Simulation summary

[rigid-ion Morse (force field)] MgSrO2 (Pnma): unit-cell volume = 225.0 Å³, number of formula units Z = 4
[PBE] GaAl2PAs2 (I-4m2): unit-cell volume = 271.9 Å³, number of formula units Z = 2
[r2SCAN] γ′-Co3Ta: unit-cell volume = 47.00 Å³, number of atoms in the cell = 4, volume per atom = 11.75 Å³
[MACE-MPA-0 (machine-learned potential)] NbAlO4 (P21): unit-cell volume (Z = 2) = 122.4 Å³
[PBEsol] Al12AgNiRh2 (I4/mmm): unit-cell volume (32 atoms) = 479.6 Å³
[r2SCAN+rVV10] Cd2BaLi3P3 (P63/mmc): unit-cell volume = 358.9 Å³, number of atoms in the cell = 18
[r2SCAN] TcAl6 (Cmcm): unit-cell volume = 444.9 Å³, number of formula units Z = 4, volume per atom = 15.89 Å³
[PBEsol] In6P5Sb (C222): unit-cell volume = 642.2 Å³, number of atoms in the cell = 24, volume per atom = 26.76 Å³